Calculated properties

[DFT (r2SCAN)] W3Ge2 (space group P21/m, No. 11): total magnetic moment = 0.00 μB/formula unit
[DFT (r2SCAN)] Cu2GaGePS3 (space group Cm): magnetic moment per formula unit = 0.00 μB
[PBE+U] Sr2InFeO5 (space group Ima2): total spin moment per formula unit = 0.00 μB
[DFT (r2SCAN)] trirutile CoTa2O6 (remark: in its own antiferromagnetic order): magnetic moment = 0.00 μB per formula unit
[DFT (r2SCAN)] CaNi2 (space group P6/mmm): net magnetisation per formula unit = 0.11 μ_B
[DFT-PBE] MnCoNi6 (space group P4/mmm, No. 123): net moment per formula unit = 9.04 μB
[hybrid DFT (HSE06)] AlSb(BO3)2 (space group C2, No. 5): net magnetisation per formula unit = 0.00 μ_B
[hybrid DFT (HSE06)] KMn2F7 (space group Cmmm, No. 65) (remark: another spin order may be lower): net magnetic moment = 8.0 μB per formula unit